Computed values

DyH₂Cl in #164 by r2SCAN+rVV10 (remark: 4f moments left out) -> net magnetic moment 0.00 μB per formula unit
SmRhIn in #189 by DFT-r2SCAN (remark: 4f moments left out) -> net magnetic moment 0.00 μB per formula unit
Ag₃Mg₂TaO₆ in #193 by DFT-r2SCAN -> net magnetic moment 0.00 μB per formula unit
Bi₂Zr₆O₁₅ in #4 by DFT-r2SCAN -> net magnetic moment 0.00 μB per formula unit
LiBa4Bi3O11 in Amm2 by DFT-r2SCAN -> net magnetic moment 0.00 μB per formula unit
PdCu₂Al₃ in #164 by DFT-r2SCAN -> net magnetic moment 0.00 μB per formula unit
Hg₂Co₁₂Si₁₆O₄₁Cl₈ in #8 by r2SCAN+U+rVV10 (remark: the magnetic order is undecided) -> net magnetic moment 36.00 μB per formula unit
Ca₂La₃Nb₃O₁₄ in #1 by DFT-r2SCAN -> net magnetic moment 0.00 μB per formula unit